First-principles data

[PBEsol] Ga₂PAs in Cm, #8: unit cell volume = 170.7 Å³, number of formula units Z = 2, volume per atom = 21.34 Å³
[HSE06] Cr2Ag2SbS6 in C2/m: unit cell volume = 501.2 Å³, number of atoms in the cell = 22
[SCAN] InSn in Pm3̄m, #221: unit cell volume (Z = 1) = 53.36 Å³
[PBEsol+D3(BJ)] 3R-copper indium oxide: unit cell volume (hexagonal axes) = 159.1 Å³, number of formula units Z = 3
[PBE] GeSi4C5 in Cm: unit cell volume = 216.4 Å³, number of atoms in the cell = 20
[PET-OMAD-S (machine-learned potential)] Al₂Ga₂SbAs₃ in Pm, #6: unit cell volume = 193.4 Å³, number of atoms in the cell = 8
[PET-MAD-S 1.6 (machine-learned potential)] Sr2Ga2Ge in C2/m: unit cell volume = 540.9 Å³, number of formula units Z = 4
[PET-OMat-S (machine-learned potential)] VPd₅As in P4/mmm, #123: unit cell volume (7 atoms) = 110.8 Å³
[PET-MAD-S 1.6+D3(BJ) (machine-learned potential)] I2BrF in C2/m: unit cell volume = 544.8 Å³, number of atoms in the cell = 16
[r²SCAN+rVV10] ZrW2SSe5 in Cm: unit cell volume (Z = 2) = 398.4 Å³
[r²SCAN+U] manganese tungsten oxide in C2, #5: unit cell volume = 326.9 Å³, number of atoms in the cell = 24, volume per atom = 13.62 Å³
[MS0] SrSnF6 in P312: unit cell volume (8 atoms) = 139.1 Å³
[r²SCAN] Ni₆PtSb in P6̄m2, #187: unit cell volume = 97.60 Å³, number of formula units Z = 1
[rev-vdW-DF2] TaPd2Cu in I4/mmm: unit cell volume = 116.8 Å³, number of atoms in the cell = 8
[r²SCAN] Ba₃Ta₂O₈ in R3̄m, #166: unit cell volume (hexagonal axes, 39 atoms) = 681.7 Å³
[revPBE+D3] Cu₃CdTi₄O₁₂ in Im3̄, #204: unit cell volume (40 atoms) = 405.6 Å³
[optB86b-vdW] alpha-quartz-type gallium(III) arsenate in P3₁21, #152: unit cell volume (Z = 3) = 246.1 Å³
[r²SCAN] SrCuZn2Al in Imm2: unit cell volume = 195.9 Å³, number of formula units Z = 2
[r²SCAN] Na₅TiN₃ in P6̄2m, #189: unit cell volume (9 atoms) = 144.5 Å³
[SevenNet-0 (machine-learned potential)] LaNi2Ge2 in I4/mmm: unit cell volume = 175.6 Å³, number of formula units Z = 2
[r²SCAN] TbTmSi₂O₇ in C2, #5: unit cell volume = 282.5 Å³, number of formula units Z = 2, volume per atom = 12.84 Å³
[r²SCAN+rVV10] Rb₃NaAg₂Bi₂ in Pm, #6: unit cell volume = 286.2 Å³, number of formula units Z = 1
[LAK] LaTiO in P4/nmm: unit cell volume = 112.1 Å³, number of atoms in the cell = 6, volume per atom = 18.69 Å³
[r²SCAN] LiAl₂SiB₃O₁₀ in P1̄, #2: unit cell volume (68 atoms) = 527.7 Å³
[r²SCAN] Ti₄Al₂CN in P3̄m1, #164: unit cell volume = 107.6 Å³, number of atoms in the cell = 8, volume per atom = 13.45 Å³
[r²SCAN+rVV10] La3Mg in Pm-3m: unit cell volume = 132.6 Å³, number of atoms in the cell = 4
[r²SCAN+rVV10] La₄PtSe₃ in Cmmm, #65: unit cell volume (Z = 2) = 452.8 Å³, volume per atom = 28.30 Å³
[BLYP+D3] BaSrLuBiO₆ in F4̄3m, #216: unit cell volume = 648.8 Å³, number of formula units Z = 4
[r²SCAN+U] LiAc2MoO6 in P21/c: unit cell volume = 262.0 Å³, number of formula units Z = 2
[optB88-vdW] platinum disulphide in P3̄m1, #164 (remark: doubtful: it relaxed to a cell whose proportions differ from the given one's by over 8%): unit cell volume = 56.44 Å³, number of atoms in the cell = 3
[PBEsol] ZrTiN2 in C2/m (remark: doubtful: it relaxed to a cell whose proportions differ from the given one's by over 8%): unit cell volume = 84.42 Å³, number of formula units Z = 2
[r²SCAN] Pt₂Sc₂O₇ in Fd3̄m, #227: unit cell volume = 958.3 Å³, number of atoms in the cell = 88, volume per atom = 10.89 Å³